Calculated properties

[a learned potential, harmonic, on a structure that the potential relaxed and DFT didn't] KLiI2O6 (R3), element: K: ratio of the lowest phonon gap's upper edge to its lower (1 if there is no gap) by a learned potential = 1.15, zero-point energy by a learned potential = 58.1 meV per atom, vibrational entropy at 298 K by a learned potential = 274 J/(mol K), mean frequency of K's vibrations by a learned potential = 116 cm⁻¹, root-mean-square displacement of K along one axis at 298 K by a learned potential = 0.175 Å
[a learned potential, harmonic, on a structure that the potential relaxed and DFT didn't] TaNbSn (Cmcm), element: Sn: ratio of the lowest phonon gap's upper edge to its lower (1 if there is no gap) by a learned potential = 1, zero-point energy by a learned potential = 28.4 meV per atom, vibrational entropy at 298 K by a learned potential = 103.5 J/(mol K), mean frequency of Sn's vibrations by a learned potential = 147 cm⁻¹, root-mean-square displacement of Sn along one axis at 298 K by a learned potential = 0.065 Å
[a learned potential, harmonic, on a structure that the potential relaxed and DFT didn't] ScRu2Si2 (I4/mmm), element: Sc: ratio of the lowest phonon gap's upper edge to its lower (1 if there is no gap) by a learned potential = 1.33, zero-point energy by a learned potential = 46.9 meV per atom, vibrational entropy at 298 K by a learned potential = 127.0 J/(mol K), mean frequency of Sc's vibrations by a learned potential = 141 cm⁻¹, root-mean-square displacement of Sc along one axis at 298 K by a learned potential = 0.097 Å
[PET-OMat, harmonic (on a structure that the potential relaxed and DFT didn't)] Sr3Cu2Fe2O5S2 (I4/mmm): ratio of the lowest phonon gap's upper edge to its lower (1 if there is no gap) by a learned potential = 1.02, zero-point energy by a learned potential = 42.3 meV per atom, vibrational entropy at 298 K by a learned potential = 423 J/(mol K), harmonic heat capacity at 298 K by a learned potential = 308 J/(mol K)
[a learned potential, harmonic, on a structure that the potential relaxed and DFT didn't] KCdSb (P4/nmm), element: K: ratio of the lowest phonon gap's upper edge to its lower (1 if there is no gap) by a learned potential = 1, zero-point energy by a learned potential = 18.5 meV per atom, vibrational entropy at 298 K by a learned potential = 135.9 J/(mol K), mean frequency of K's vibrations by a learned potential = 111 cm⁻¹, root-mean-square displacement of K along one axis at 298 K by a learned potential = 0.143 Å
[a learned potential, harmonic, on a structure that the potential relaxed and DFT didn't] LuAu2 (I4/mmm): ratio of the lowest phonon gap's upper edge to its lower (1 if there is no gap) by a learned potential = 1, zero-point energy by a learned potential = 17.7 meV per atom, vibrational entropy at 298 K by a learned potential = 138.3 J/(mol K)
[a learned potential, harmonic, on a structure that the potential relaxed and DFT didn't] LiRh6B4 (P-6m2): ratio of the lowest phonon gap's upper edge to its lower (1 if there is no gap) by a learned potential = 1, zero-point energy by a learned potential = 51.8 meV per atom, vibrational entropy at 298 K by a learned potential = 253 J/(mol K)
[PET-MAD, harmonic (on a structure that the potential relaxed and DFT didn't)] Hg(IO3)2 (P3): ratio of the lowest phonon gap's upper edge to its lower (1 if there is no gap) by a learned potential = 1.06, zero-point energy by a learned potential = 57.5 meV per atom, vibrational entropy at 298 K by a learned potential = 242.1 J/(mol K), harmonic heat capacity at 298 K by a learned potential = 179.1 J/(mol K)
[PET-MAD, harmonic (on a structure that the potential relaxed and DFT didn't)] hcp TcH, element: Tc: ratio of the lowest phonon gap's upper edge to its lower (1 if there is no gap) by a learned potential = 2.73, zero-point energy by a learned potential = 89.9 meV per atom, vibrational entropy at 298 K by a learned potential = 33.2 J/(mol K), harmonic heat capacity at 298 K by a learned potential = 32.0 J/(mol K), mean frequency of Tc's vibrations by a learned potential = 179 cm⁻¹, root-mean-square displacement of Tc along one axis at 298 K by a learned potential = 0.055 Å
[a learned potential, harmonic, on a structure that the potential relaxed and DFT didn't] Cs2AgAlC6 (Pmm2): ratio of the lowest phonon gap's upper edge to its lower (1 if there is no gap) by a learned potential = 1.14, zero-point energy by a learned potential = 79.9 meV per atom, vibrational entropy at 298 K by a learned potential = 281 J/(mol K)
[a learned potential, harmonic, on a structure that the potential relaxed and DFT didn't] IrSbS (Pmn21), element: Sb: ratio of the lowest phonon gap's upper edge to its lower (1 if there is no gap) by a learned potential = 1.06, zero-point energy by a learned potential = 40.5 meV per atom, vibrational entropy at 298 K by a learned potential = 83.1 J/(mol K), mean frequency of Sb's vibrations by a learned potential = 183 cm⁻¹, root-mean-square displacement of Sb along one axis at 298 K by a learned potential = 0.058 Å
[a learned potential, harmonic, on a structure that the potential relaxed and DFT didn't] KIr2Te2 (I4/mmm), element: Te: ratio of the lowest phonon gap's upper edge to its lower (1 if there is no gap) by a learned potential = 1, zero-point energy by a learned potential = 23.1 meV per atom, vibrational entropy at 298 K by a learned potential = 201.0 J/(mol K), mean frequency of Te's vibrations by a learned potential = 136 cm⁻¹, root-mean-square displacement of Te along one axis at 298 K by a learned potential = 0.082 Å
[a learned potential, harmonic, on a structure that the potential relaxed and DFT didn't] B4O5S (P1): ratio of the lowest phonon gap's upper edge to its lower (1 if there is no gap) by a learned potential = 1.07, zero-point energy by a learned potential = 124.5 meV per atom, vibrational entropy at 298 K by a learned potential = 140 J/(mol K)
[PET-MAD, harmonic (on a structure that the potential relaxed and DFT didn't)] ScTaO4 (I-4m2): ratio of the lowest phonon gap's upper edge to its lower (1 if there is no gap) by a learned potential = 1, zero-point energy by a learned potential = 68.5 meV per atom, vibrational entropy at 298 K by a learned potential = 113.4 J/(mol K), harmonic heat capacity at 298 K by a learned potential = 112.8 J/(mol K)
[a learned potential, harmonic, on a structure that the potential relaxed and DFT didn't] Cs3Li2AuI6 (Cmc21): ratio of the lowest phonon gap's upper edge to its lower (1 if there is no gap) by a learned potential = 1.72, zero-point energy by a learned potential = 18.2 meV per atom, vibrational entropy at 298 K by a learned potential = 648 J/(mol K)
[a learned potential, harmonic, on a structure that the potential relaxed and DFT didn't] Ta2NiH2 (I4cm), element: H: ratio of the lowest phonon gap's upper edge to its lower (1 if there is no gap) by a learned potential = 4.36, zero-point energy by a learned potential = 107.0 meV per atom, vibrational entropy at 298 K by a learned potential = 108.0 J/(mol K), mean frequency of H's vibrations by a learned potential = 1212 cm⁻¹, root-mean-square displacement of H along one axis at 298 K by a learned potential = 0.129 Å
[a learned potential, harmonic, on a structure that the potential relaxed and DFT didn't] MgBH5 (P61): ratio of the lowest phonon gap's upper edge to its lower (1 if there is no gap) by a learned potential = 1.29, zero-point energy by a learned potential = 190.7 meV per atom, vibrational entropy at 298 K by a learned potential = 83.3 J/(mol K)
[PET-MAD, harmonic (on a structure that the potential relaxed and DFT didn't)] Ta3H8 (Pm-3m), element: H: ratio of the lowest phonon gap's upper edge to its lower (1 if there is no gap) by a learned potential = 4.67, zero-point energy by a learned potential = 182.2 meV per atom, vibrational entropy at 298 K by a learned potential = 119 J/(mol K), harmonic heat capacity at 298 K by a learned potential = 89 J/(mol K), mean frequency of H's vibrations by a learned potential = 1295 cm⁻¹, root-mean-square displacement of H along one axis at 298 K by a learned potential = 0.126 Å